Simulation summary

According to r²SCAN, Sc3Hf2In3 (space group Immm) has a largest spin moment within a sphere of 0.23 μB. At the r²SCAN level, Pd3Ag (space group I4/mmm, #139) shows a mean Bader basin volume (Pd) of 15.7 Å³ and a mean Bader basin volume (Ag) of 14.9 Å³. At the r2SCAN+rVV10 level, glassy hafnium oxynitride (HfO0.878N0.748) (remark: a learned potential made the glass) shows an electronic dielectric constant of 5.71 and a static dielectric constant of 23.2. At the r²SCAN level, BaFeAgP (space group P4/nmm, #129) shows a field gradient Vzz (Ba) of -12.1 ×10²¹ V/m², a field gradient's asymmetry (Ba) of 0.03, a quadrupole coupling size (Ba) of 69.0 MHz, a highest NQR line (Ba) of 34.5 MHz, a field gradient Vzz (Fe) of 0.64 ×10²¹ V/m² and a field gradient's asymmetry (Fe) of 0.41. In the lab, BiOCl (P4/nmm) shows a formation enthalpy of -87.3 kcal/mol, or -1.26 eV/atom (298 K). At the rev-vdW-DF2 level, matlockite-type BiOCl shows a formation energy of -1.5 eV per atom. According to r²SCAN, NbRu (space group Pmma) has a magnetic moment of 0.0 μB per atom. At the r²SCAN level, LaNi (space group Pnma, #62) shows a permittivity at 633 nm (ε1) of -2.2 and a permittivity at 633 nm (ε2) of 26. According to r²SCAN, ZnAu2O4 (space group I41/amd) (at 300 K) has a median speed (heat carriers along the best direction) of 2.0 km/s and a median lifetime (heat carriers along the best direction) of 13 ps. At the DFT-LDA level, Mg2PtSn (space group P6_3/mmc, #194) shows a formation energy of -0.6 eV per atom. At the r²SCAN level, stannite Ag2ZnSnS4 shows a bulk over shear modulus of 3.43, a longitudinal sound speed of 4.24 km/s, a transverse sound speed of 1.94 km/s, a mean sound speed of 2.19 km/s, a Debye temperature of 229 K and a minimum lattice thermal conductivity of 0.56 W/(m K). According to BLYP+U, NpCuPO (space group P4/nmm, #129) has a magnetic moment of 0.8 μB per atom. Experimentally, undoped AgInO2 (R-3m) has a band gap of 2.0 eV. According to r²SCAN, Cd on the In site in 3R-AgInO2 (1/7 substitution) has a computed widest gap near the Fermi level of 0.792 eV and a computed gap between filled and empty levels of 0.000 eV. At the optB88-vdW level, Al3NP2 (space group P3m1) (remark: without LO-TO splitting) shows a highest zone-center phonon of 654 cm⁻¹. According to PET-OMat-S (machine-learned potential), ScHf4Ti (space group Amm2, #38) (under biaxial strain of +2.4% in the (100) plane, other dimensions fixed) has an energy relative to the unstrained cell of 17.44 meV/atom and a mean in-plane stress, positive in tension of 5.074 GPa. At the r²SCAN level, Sc4RhPdGa2 (space group R-3m, #166) shows a field gradient Vzz (Rh) of 0.78 ×10²¹ V/m², a field gradient's asymmetry (Rh) of 0.00, a field gradient Vzz (Pd) of -0.64 ×10²¹ V/m², a field gradient's asymmetry (Pd) of 0.00, a quadrupole coupling size (Pd) of 10.2 MHz and a highest NQR line (Pd) of 3.06 MHz. At the r2SCAN+rVV10 with HSE06 band edges level, Fm-3m Co2MnGa(100) on Fm-3m CaSe(100) (remark: this method failed a lab check: a barrier's change between two metals on one substrate) shows an electron barrier of 0.619 eV and a hole barrier of 2.23 eV. At the r²SCAN level, ZnGa2S4 (space group P-42m) shows a vibrational free energy (50 K) of 42 meV/atom, a vibrational free energy (100 K) of 39 meV/atom, a vibrational free energy (200 K) of 24 meV/atom, a vibrational free energy (298 K) of 0.0 meV/atom, a vibrational free energy (600 K) of -115 meV/atom and a vibrational free energy (1000 K) of -327 meV/atom. According to r²SCAN, WFeRh2 (space group I4/mmm, #139) has a resistivity times mean free path along worst axis of 8.79 ×10⁻¹⁶ Ω m² and a spin polarisation of current of -7 %. At the r2SCAN+U shifted to the HSE06 gap level, Na2Ti3Cl8 (space group C2/m) shows a refractive index at long wavelengths of 1.74, an electronic permittivity of 3.02, a refractive index at 589 nm of 1.78, a birefringence at long wavelengths of 0.055, a birefringence at 589 nm of 0.084 and a Abbe number of 19. At the r2SCAN+rVV10 level, Na3YNp2Se6 (space group C2/m) shows an effective density of valence states at 300 K of 2.2e+19 per cm³, a distance to the next valence band of its spin of 0.10 eV and a distance to the valence top of the other spin of 1.63 eV. At the r²SCAN level, ZnPdScO4 (space group C2/c) (at 600 K) shows a median free path (heat carriers) of 58 nm, a median speed (heat carriers) of 3.1 km/s and a median lifetime (heat carriers) of 16 ps. According to r2SCAN+rVV10, AgPSe3 (space group C2/m, #12) has an energy above hull of 15 meV/atom, a cohesive energy of 3.06 eV/atom and a density of 5.32 g/cm³. At the r2SCAN+SOC level, CrNi2Ir (space group P4/mmm, #123) shows an orbital moments (spins along c, Cr) of 0.018 μB and an orbital moments (spins along c, Ni) of 0.029 μB. According to r2SCAN+rVV10, Cs2PuI2Cl2 (space group I4/mmm) has a magnetic moment of 0.9 μB per atom.